DFT results

crystal & space group & system & functional & result \\
\hline
HKO$_{7}$S$_{2}$ & P2$_{1}$/c & - & r2SCAN & VB1–VB2 splitting 0.00 eV \\
NiRu intermetallic & P4/mmm & - & TM & ΔH$_{f}$ 0.16 eV per atom \\
K2(HF)4(HF2)F & P21/c & - & r2SCAN & specific heat at constant volume at 298 K 1.02 J g⁻¹ K⁻¹ \\
sodium ruthenium chloride Na3RuCl7 & Cm, no. 8 & - & r2SCAN+rVV10 shifted to the HSE06 gap & calculated offset of the absorption onset above the band gap 0.14 eV; direct absorption onset at α = 10 μm⁻¹ 1.94 eV; absorption coefficient at 589 nm from direct transitions 0.13 per μm; limiting efficiency of a 0.5-micrometre-thick solar cell based on the direct absorption spectrum 12.2 % \\
Ti$_{2}$Ta$_{2}$Nb$_{3}$ intermetallic & C2/m & - & r2SCAN & N(E$_{F}$) with SOC 1.57 per eV per atom; E$_{coh}$ (SOC) 6.15 eV per atom \\
MgSSe$_{4}$Zn$_{4}$ & R3m & -1.5% biaxial strain parallel to (10-10) & PBEsol & V/N 22.1 Å³ per atom \\
Mg4Rh2Ag & R-3m & - & r2SCAN & imaginary part of the interband dielectric function at 0.5 eV 61; imaginary part of the interband dielectric function at 0.75 eV 65; imaginary part of the interband dielectric function at 1 eV 31; imaginary part of the interband dielectric function at 1.25 eV 27; imaginary part of the interband dielectric function at 1.5 eV 23; imaginary part of the interband dielectric function at 2 eV 14 \\
ZnAlSbTe & R3m & - & r2SCAN+rVV10 & vib. free energy (50 K) 30 meV per atom; vib. free energy (100 K) 24 meV per atom; vib. free energy (200 K) 2 meV per atom; vib. free energy (298 K) -31 meV per atom; vib. free energy (600 K) -175 meV per atom; vib. free energy (1000 K) -424 meV per atom \\
ScSbGa2O6 & R3 & - & AK13 & calculated band gap E$_{g}$ 3.19 eV \\
Ga2Se5 & C2/m & - & r2SCAN+D4 & calculated min. direct gap 1.78 eV \\
Zr2Ga3Al3 & Pmmm & - & r2SCAN & density of electronic states at ε$_{F}$ 0.45 per eV per atom \\
Ru$_{2}$MnAl intermetallic & Fm-3m & - & r2SCAN & imaginary part of the interband dielectric function at 3 eV 23; imaginary part of the interband dielectric function at 5 eV 7.4 \\
Pd$_{2}$Cu$_{2}$Au intermetallic & C2/m & - & r2SCAN & EFG tensor eigenvalue V$_{zz}$ for Pd -0.31 ×10²¹ V/m²; magnitude of C$_{Q}$(Pd) 5.01 MHz; highest zero-field quadrupole resonance frequency of the Pd nuclei 1.44 MHz; EFG tensor eigenvalue V$_{zz}$ for Cu 0.79 ×10²¹ V/m²; EFG asymmetry (Cu) 0.52 \\
delafossite AlCuO$_{2}$ & R-3m & +2% biaxial strain parallel to (10-10) & LDA & E$_{strain}$ 11.95 meV per atom; half-trace of the in-plane stress tensor (compression negative) 9.630 GPa \\
Mg4AgGa & C2/m & - & r2SCAN & density of electronic states at ε$_{F}$ 0.32 per eV per atom \\
La$_{2}$MnIr$_{3}$As$_{4}$ (lanthanum manganese iridium arsenide) & P-4m2 & - & r2SCAN & maximum spin moment within an atomic sphere 3.80 Bohr magnetons \\
W$_{8}$Pt intermetallic & I4/mmm & 4 GPa & r2SCAN & calculated band gap E$_{g}$ 0.00 eV \\
W$_{8}$Hg intermetallic & I4/mmm & - & r2SCAN+SOC & V/N 16.4 Å³ per atom \\
HfZrSeS5 & Pm & - & r2SCAN+D3(BJ) & a-axis lattice constant 5.121 Å; lattice constant b 3.628 Å; unit-cell edge length c 9.187 Å; ρ 4.998 g/cm^3; ⟨d$_{NN}$⟩ 2.364 Å; β angle of the conventional unit cell 97.72 degrees \\
Mg$_{2}$HgCdSe$_{4}$ (magnesium mercury cadmium selenide) & I-42m & - & r2SCAN+rVV10 & electron effective mass 0.16 m₀ \\
Hf$_{2}$MnAg intermetallic & P4/mmm & - & r2SCAN & reflectivity at 450 nm 49 %; reflectivity at 550 nm 50 %; reflectivity at 633 nm 47 %; reflectivity at 650 nm 48 % \\
EuCuSb (europium copper antimonide) & P6$_{3}$/mmc & - & r2SCAN & magnitude of C$_{Q}$(Cu) 35.6 MHz; highest zero-field quadrupole resonance frequency of the Cu nuclei 17.8 MHz; EFG tensor eigenvalue V$_{zz}$ for Sb -7.74 ×10²¹ V/m²; EFG asymmetry (Sb) 0.00; magnitude of C$_{Q}$(Sb) 102 MHz; highest zero-field quadrupole resonance frequency of the Sb nuclei 30.5 MHz \\
AcPd2F8 & Immm & - & r2SCAN & reflectivity at 450 nm 29 %; reflectivity at 550 nm 26 %; reflectivity at 633 nm 41 %; reflectivity at 650 nm 39 % \\
FrPaS3 & Pm-3m & - & r2SCAN+rVV10 shifted to the HSE06 gap & static refractive index n(0) 2.65; clamped-ion dielectric permittivity ε(∞) 7.05; refractive index at a wavelength of 589 nm 4.02; direct absorption onset at α = 1 μm⁻¹ 2.08 eV; calculated offset of the absorption onset above the band gap 0.00 eV; direct absorption onset at α = 10 μm⁻¹ 2.13 eV \\